With r²SCAN, we obtain for Sc2MgZr in R3m a mean Bader basin volume (Sc) of 18.6 Å³, a mean Bader basin volume (Mg) of 26.9 Å³ and a mean Bader basin volume (Zr) of 32.4 Å³.
Calculations on K4U3TiN8 in C2 with r²SCAN yield a mean Bader basin volume (K) of 19.0 Å³, a mean Bader basin volume (U) of 16.5 Å³, a mean Bader basin volume (Ti) of 9.2 Å³ and a mean Bader basin volume (N) of 15.9 Å³.
Calculations on orthorhombic Zr3BP in Cmcm with r²SCAN yield a mean Bader basin volume (Zr) of 15.6 Å³, a mean Bader basin volume (B) of 17.0 Å³ and a mean Bader basin volume (P) of 23.7 Å³.
Calculations on monoclinic La5Mg8Si8 in C2/m with r²SCAN yield a mean Bader basin volume (La) of 24.1 Å³, a mean Bader basin volume (Mg) of 7.3 Å³ and a mean Bader basin volume (Si) of 40.1 Å³.
Calculations on hexagonal EuIn2As2 in P63/mmc with r²SCAN+rVV10 yield a mean Bader basin volume (Eu) of 20.7 Å³, a mean Bader basin volume (In) of 26.4 Å³ and a mean Bader basin volume (As) of 31.6 Å³.
Calculations on Ti5Au2Si2 in Cmce with r²SCAN yield a mean Bader basin volume (Ti) of 10.8 Å³, a mean Bader basin volume (Au) of 26.6 Å³ and a mean Bader basin volume (Si) of 20.3 Å³.
With r²SCAN+rVV10, we obtain for RbKS in Pnma a mean Bader basin volume (Rb) of 30.1 Å³, a mean Bader basin volume (K) of 21.7 Å³ and a mean Bader basin volume (S) of 43.1 Å³.
Calculations on orthorhombic Ba5Rh2Au2 in Cmce with r²SCAN yield a mean Bader basin volume (Ba) of 29.1 Å³, a mean Bader basin volume (Rh) of 33.6 Å³ and a mean Bader basin volume (Au) of 41.5 Å³.
Calculations on monoclinic TlNiRu2O8 in C2/m with r²SCAN+U yield a mean Bader basin volume (Tl) of 27.8 Å³, a mean Bader basin volume (Ni) of 8.4 Å³, a mean Bader basin volume (Ru) of 12.2 Å³ and a mean Bader basin volume (O) of 15.4 Å³.
With r²SCAN, we obtain for tetragonal HfPd6Pt in P4/mmm a mean Bader basin volume (Hf) of 12.2 Å³, a mean Bader basin volume (Pd) of 15.6 Å³ and a mean Bader basin volume (Pt) of 17.4 Å³.
Calculations on triclinic C12H14N4NiO6 in P-1 with r²SCAN+rVV10 yield a mean Bader basin volume (Ni) of 8.9 Å³, a mean Bader basin volume (C) of 8.3 Å³, a mean Bader basin volume (O) of 16.0 Å³, a mean Bader basin volume (N) of 14.1 Å³ and a mean Bader basin volume (H) of 5.0 Å³.
Calculations on tetragonal FeCoRhPt in I-4m2 with r²SCAN yield a mean Bader basin volume (Fe) of 9.9 Å³, a mean Bader basin volume (Co) of 10.4 Å³, a mean Bader basin volume (Rh) of 15.3 Å³ and a mean Bader basin volume (Pt) of 17.8 Å³.
With r²SCAN, we obtain for monoclinic Sr3Mg2Zn4 in C2/m a mean Bader basin volume (Sr) of 22.3 Å³, a mean Bader basin volume (Mg) of 14.8 Å³ and a mean Bader basin volume (Zn) of 37.2 Å³.
With r²SCAN, we obtain for orthorhombic Sc3Ni2Si3 in Cmcm a mean Bader basin volume (Sc) of 11.0 Å³, a mean Bader basin volume (Ni) of 16.1 Å³ and a mean Bader basin volume (Si) of 19.9 Å³.
Calculations on monoclinic BiMoO4Cl in C2/m with r²SCAN yield a mean Bader basin volume (Bi) of 17.8 Å³, a mean Bader basin volume (Mo) of 11.1 Å³, a mean Bader basin volume (O) of 17.0 Å³ and a mean Bader basin volume (Cl) of 31.6 Å³.
With r²SCAN+rVV10, we obtain for rhombohedral Y8PtGe3Te4 in R-3m a mean Bader basin volume (Y) of 16.4 Å³, a mean Bader basin volume (Pt) of 35.8 Å³, a mean Bader basin volume (Ge) of 35.4 Å³ and a mean Bader basin volume (Te) of 40.4 Å³.